| Formula | Symmetry | Theory | Remark | Result |
|---|---|---|---|---|
| SrPd2Bi | Pmmn | r²SCAN+rVV10 | - | conventional cell volume (8 atoms) 191.5 Å³ |
| tetragonal Al$_{2}$CS | I-42d | r²SCAN | - | conventional cell volume 243.4 Å³; number of atoms in the cell 16 |
| trigonal Cd$_{2}$ZnS$_{2}$Te | P3m1 | PET-OMAD-S (machine-learned potential) | - | conventional cell volume (6 atoms) 154.3 Å³ |
| rhombohedral HfSnO$_{4}$ | R-3m | GGA-PBEsol | - | conventional cell volume (hexagonal axes, 18 atoms) 194.0 Å³ |
| Sr2TiMnO6 | P4/mmm | MACE-MPA-0 (machine-learned potential) | not the ground state | conventional cell volume 119.8 Å³; number of formula units Z 1 |
| rhombohedral Ga$_{7}$N$_{4}$P$_{3}$ | R3m | PET-OMAD-S (machine-learned potential) | - | conventional cell volume (hexagonal axes) 619.9 Å³; number of atoms in the cell 42 |
| orthorhombic RbCoGe$_{2}$O$_{6}$ | Cmcm | r²SCAN+rVV10 | - | conventional cell volume 560.4 Å³; number of formula units Z 4 |
| orthorhombic HfTi$_{2}$VO$_{8}$ | Pmmm | GGA-PBEsol | - | conventional cell volume (Z = 1) 128.7 Å³; volume per atom 10.72 Å³ |
| Sc3Ga2Si | Cmcm | r²SCAN | - | conventional cell volume 463.7 Å³; number of atoms in the cell 24 |
| tetragonal K$_{5}$BaNb$_{6}$O$_{18}$ | P4/mmm | r²SCAN | - | conventional cell volume 390.0 Å³; number of formula units Z 1 |
| rhombohedral Sr$_{3}$CaHfO$_{6}$ | R-3c | r²SCAN | - | conventional cell volume (hexagonal axes) 1001 Å³; number of formula units Z 6 |
| GaIn4As3Bi2 | R3m | GGA-PBEsol | - | conventional cell volume (hexagonal axes, Z = 3) 920.5 Å³ |
| cubic Ra$_{2}$SrTeO$_{6}$ | Fm-3m | r²SCAN | - | conventional cell volume (Z = 4) 657.2 Å³ |
| FeGeO3 | Cmcm | CHGNet 0.3.0 (machine-learned potential) | - | conventional cell volume 197.2 Å³; number of atoms in the cell 20; volume per atom 9.859 Å³ |
| cubic TiAuZn$_{2}$ | F-43m | r²SCAN | - | conventional cell volume 245.5 Å³; number of formula units Z 4 |
| orthorhombic CsLiSO$_{4}$ | Pnma | SCAN | - | conventional cell volume 446.0 Å³; number of formula units Z 4 |
| monoclinic Al$_{4}$SeS$_{3}$ | Cm | PET-MAD-S 1.6+D3(BJ) (machine-learned potential) | - | conventional cell volume 361.3 Å³; number of formula units Z 2 |
| hexagonal BeTe | P6$_{3}$mc | r²SCAN | - | conventional cell volume (Z = 4) 181.0 Å³ |
| SiC | P63/mmc | r²SCAN+D3(BJ) | - | conventional cell volume (Z = 2) 64.54 Å³; volume per atom 16.14 Å³ |
| tetragonal RbCl$_{2}$ | I4/mmm | PBEsol+D3(BJ) | - | conventional cell volume (Z = 4) 365.9 Å³ |
| Pb2O3 | R-3 | HSE | - | conventional cell volume (hexagonal axes, Z = 6) 591.0 Å³ |
| trigonal Be$_{3}$Mg$_{3}$SeTe$_{5}$ | P3m1 | r²SCAN | - | conventional cell volume 321.9 Å³; number of formula units Z 1 |
| YCu4Cd | F-43m | r²SCAN | - | conventional cell volume 366.2 Å³; number of formula units Z 4 |
| monoclinic LiSeO$_{2}$F | P2$_{1}$/m | GGA-PBEsol | - | conventional cell volume 134.7 Å³; number of atoms in the cell 10 |